First-principles data

Compound	Symmetry	Case	Functional	Remark	Result
brannerite-type O₆V₂Zn	-	missing O atom (Va_O), site 4i at 0.31 0 0.43	r2SCAN with HSE06 band edges	further charges may be stable	ε(+/2+) − Ev 2.25 eV; Ec − ε(+/2+) 1.56 eV
monoclinic CaO₆Sr₂W	-	missing O atom (v_O), site 4e at 0.27 0.73 0.45	DD-RSH-CAM	further charges may be stable	ε(+/2+) − Ev 4.63 eV; Ec − ε(+/2+) 1.37 eV; ε(0/+) − Ev 5.10 eV
AlNO₂Zn₂	Cmc2₁, No. 36	substitutional Tm on the Zn site (Tm_Zn)	DFT-HSE06	4f levels left out	ε(0/+) − Ev 3.26 eV; Ec − ε(0/+) 0.05 eV
As₄Ga₂MgSi	I-42m, No. 121	missing Mg atom (v_Mg)	DFT-HSE06	-	ε(2-/-) − Ev 0.70 eV; Ec − ε(2-/-) 0.85 eV
NbSbO4	Pna21	W on Nb's site	DFT-HSE06	-	ε(0/+) − Ev 2.87 eV; Ec − ε(0/+) 0.86 eV; ε(-/0) − Ev 3.28 eV; Ec − ε(-/0) 0.45 eV
BaTe2O6	Cmcm	S on O's site, site 4c at 0 0.73 0.25	r2SCAN with HSE06 band edges	further charges may be stable	ε(0/+) − Ev 1.02 eV; Ec − ε(0/+) 2.31 eV
NaNdO₄Ti	P4/nmm, No. 129	Na on the Nd site (Na_Nd)	r2SCAN with HSE06 band edges	The perfect crystal gains by a distortion that a defect or a carrier set off in another calculation, so it is probably unstable at 0 K, and these numbers are for the undistorted form; 4f levels left out	ε(2-/-) − Ev 1.30 eV; Ec − ε(2-/-) 2.98 eV
zircon (O₄SiZr)	-	Y–H complex (Y_Zr–Hᵢ)	DFT-r2SCAN	-	ε(2-/0) − Ev 4.19 eV
ilmenite-type ZnGeO3	R-3	Li on Zn's site	r2SCAN with HSE06 band edges	-	ε(-/0) − Ev 0.94 eV; Ec − ε(-/0) 3.48 eV
MgSn2O5	Cmcm	Sb on Sn's site	DD-RSH-CAM	further charges may be stable	ε(0/+) − Ev 5.18 eV; Ec − ε(0/+) 0.05 eV
InP	-	N–P complex (N_P–P_In)	DFT-HSE06	-	ε(0/2+) − Ev 0.63 eV; Ec − ε(0/2+) 0.72 eV
Zn2SnSiP4	I-4	Sb on Sn's site	DD-RSH-CAM	-	ε(0/+) − Ev 1.64 eV; Ec − ε(0/+) 0.39 eV; ε(-/0) − Ev 1.92 eV
LiO₅TeV	P2₁2₁2₁, No. 19	substitutional Sb on the Te site (Sb_Te)	r2SCAN with HSE06 band edges	-	ε(-/+) − Ev 1.73 eV; Ec − ε(-/+) 2.29 eV
In2O3	Pbcn	Mg on In's site	DD-RSH-CAM	-	ε(+/2+) − Ev 0.37 eV; Ec − ε(+/2+) 2.99 eV; ε(-/+) − Ev 1.94 eV; Ec − ε(-/+) 1.42 eV
melt-quenched amorphous Si₄N₂O₅	-	substitutional As on the Si site (As_Si), mean over sites	DFT-r2SCAN	the same calculation in HSE06 failed its lab check in oxides; a learned potential made the glass	ε(0/+) − Ev 1.60 eV; ε(-/0) − Ev 1.14 eV; ε(-/+) − Ev 1.37 eV
rhombohedral FLaO	-	missing F atom (v_F)	DFT-HSE06	-	ε(0/+) − Ev 4.44 eV; Ec − ε(0/+) 1.42 eV; ε(-/0) − Ev 5.36 eV; Ec − ε(-/0) 0.49 eV
BeTe₂Zn	Pmn2₁, No. 31	missing Be atom (v_Be)	r2SCAN+rVV10 with HSE06 band edges	further charges may be stable	ε(2-/-) − Ev 0.39 eV; Ec − ε(2-/-) 2.24 eV
Bi₆HfO₁₆P₂	C2, No. 5	Hf on the Bi site (Hf_Bi), site 4c at 0.17 0.5 0.68	r2SCAN with HSE06 band edges	further charges may be stable	ε(0/+) − Ev 3.76 eV; Ec − ε(0/+) 0.35 eV
P₂S₆SbTl	P2₁, No. 4	substitutional N on the S site (N_S), site 2a at 0.17 0.41 0.52	r2SCAN+rVV10 with HSE06 band edges	further charges may be stable	ε(-/+) − Ev 0.55 eV; Ec − ε(-/+) 2.08 eV
high-temperature clinoenstatite (MgO₃Si)	C2/c, No. 15	substitutional Al on the Mg site (Al_Mg), site 4e at 0 0.1 0.25	DFT-HSE06	-	ε(-/+) − Ev 5.78 eV; Ec − ε(-/+) 0.80 eV
AsGa	-	W interstitial (Wᵢ)	DD-RSH-CAM	-	ε(+/2+) − Ev 0.54 eV; Ec − ε(+/2+) 0.98 eV; ε(0/+) − Ev 1.01 eV; Ec − ε(0/+) 0.51 eV
ScInO3	R-3	interstitial In	r2SCAN with HSE06 band edges	further charges may be stable	ε(+/3+) − Ev 4.06 eV; Ec − ε(+/3+) 0.81 eV
corundum (Al₂O₃)	-	Cl–H complex (Cl_O–Hᵢ)	DFT-HSE06	at or just beyond a band edge in HSE06	ε(2-/0) − Ev 8.20 eV; Ec − ε(2-/0) -0.10 eV
ZnAs2	P21/c	Zn vacancy, site 4e at 0.08 0.25 0.39	r2SCAN with HSE06 band edges	further charges may be stable	ε(-/0) − Ev 0.16 eV; Ec − ε(-/0) 0.76 eV; ε(2-/-) − Ev 0.54 eV; Ec − ε(2-/-) 0.38 eV